Calculated properties

Mg4AgGa2 (space group Cmmm) | r²SCAN | ΔHf: -0.1 eV per atom
Rb2Zn3(SeO3)4 (space group P21/c), r2SCAN-optimized structure | LC-ωPBE | calculated bandgap energy: 11.1 eV
K2Zr(IO3)6 (space group R-3), temperature: 300 K | r²SCAN | cubic anharmonicity of the forces at classical thermal amplitudes as a percentage of the harmonic term: 16 | percent 4-phonon contribution to τ⁻¹ of heat-carrying phonons: 10 | wave-like tunneling share of κL in percent: 30
Ta7W (space group R-3m) | r²SCAN | CIE L*: 71 | redness (a*): 3 | CIE b*: -3 | CIELAB chroma C*: 4
Ba2Mg2As2O (space group C2/m) | r2SCAN + spin-orbit coupling | undoped Seebeck coefficient at 900 K in the density-of-states scattering model: -854 μV/K
BaZnAsF (space group P4/nmm), point defect H_i, under the most favorable growth conditions for the defect | r2SCAN with HSE06 band edges | energy of formation for net charge +1 with the electron chemical potential at the VBM: 0.91 eV | energy of formation for net charge 0 with the electron chemical potential at the VBM: 1.90 eV | energy of formation for net charge -1 with the electron chemical potential at the VBM: 3.28 eV
VPd2Cu (space group I4/mmm) | WC | electronic DOS in a window of about ±0.4 eV centered on the Fermi energy: 0.740 states/eV per atom | maximum site-projected spin moment: 1.413 Bohr magnetons
wurtzite aluminium nitride (space group P63mc), (Be_Al–Ga_Al) defect complex | HSE | binding energy (energy released on pairing) for (Be_Al-Ga_Al)⁰ formed from Be_Al⁰ + Ga_Al⁰: 0.02 eV | binding energy (energy released on pairing) for (Be_Al-Ga_Al)⁻ formed from Be_Al⁻ + Ga_Al⁰: 0.03 eV
Au2InGaTe4 (space group I-4) | r²SCAN | ΔHf: -0.3 eV per atom
Pt3Al (space group P4/mbm) | r²SCAN | density of states at the Fermi energy: 0.51 per eV per atom
Zr(C2O4)(OH)2 (space group C2/c), temperature: 300 K | r²SCAN | median group speed of heat-conducting phonon modes: 3.1 km/s
beta-Ta3Ge | r²SCAN | root mean square atomic displacement (Ta, ∥ c, 298 K): 0.060 angstrom | root-mean-square displacement of tantalum perpendicular to the c axis at 298 K: 0.061 angstrom | root mean square atomic displacement (Ge, ∥ c, 298 K): 0.061 angstrom | root-mean-square displacement of germanium perpendicular to the c axis at 298 K: 0.063 angstrom
amorphous Ga52Si28W20 oxide | r2SCAN+rVV10 (remark: a learned potential made the glass; the cells have voids) | mean Born effective charge of gallium: 2.95 e | mean Born effective charge of oxygen: -1.75 e | mean Born effective charge of silicon: 3.32 e | mean Born effective charge of tungsten: 4.64 e
Y2Ti2O5Te2 (space group I4/mmm) | r2SCAN+rVV10 | bulk modulus K: 61 GPa
Cs3VO3S (space group P21/m) | r2SCAN+rVV10 shifted to the HSE06 gap | energy at which direct absorption first reaches 1 per micrometre: 4.42 eV | calculated blueshift of the absorption onset from the bandgap: 0.07 eV | energy at which direct absorption first reaches 10 per micrometre: 4.49 eV | direct absorption coefficient at 589 nm: 0.00 per μm | limiting efficiency of a 0.5-micrometre-thick solar cell based on the direct absorption spectrum: 0.0 %
CaYAsSe (space group R3m) | r2SCAN+rVV10 | bulk modulus K: 64 GPa